Calculated properties

Compound  Space group  Case  Theory  Remark  Calculated E_gap [eV]  experimental value
CdNb8  No. 139  -  BLYP  -  0.0  -
STe2Zn3  No. 156  -  G0W0 with spin-orbit coupling  -  1.4  -
platinum diselenide (PtSe2)  No. 194  -  mTASK  -  0.0  PtSe2 (1T, P-3m1): band gap = 0.62 eV (film, bilayer, scanning tunneling spectroscopy)
Na2Ni2NpSe4  No. 2  -  r2SCAN meta-GGA  -  0.5  -
CuSnO2  C2/m  -4.5% biaxial strain in the (010) plane  rVV10  doubtful: the gap is so narrow that the bands may be crossed or inverted  0.1  -
AuSn2Bi  R3m  -  HSE06 hybrid DFT  -  0.0  -
AgF12Ta2  No. 2  -  HSE06 hybrid DFT  -  3.2  -
Ni3O5Ti  No. 147  -  r2SCAN+U  -  0.3  -
indium tantalate (InTaO4)  No. 12  -  HSE06 hybrid DFT  -  5.4  -
Co3Ga2Sm  No. 191  -  r2SCAN meta-GGA  4f levels left out  0.0  -
Ge2IrNi  No. 26  -  r2SCAN meta-GGA  -  0.0  -
Cu2MgCl4  Ama2  -  PBEsol0  -  3.6  -
TeSe7O18  R3  -  r2SCAN+D3(BJ)  doubtful: two programs disagree under rVV10  2.1  -
ReSTe  No. 216  -  r2SCAN+rVV10  -  0.3  -
Ba2Zn2GeSi  P-6m2  -  HSE06 hybrid DFT  -  0.0  -
ClSbSe  No. 11  -  HSE06+D3(BJ)  -  1.4  -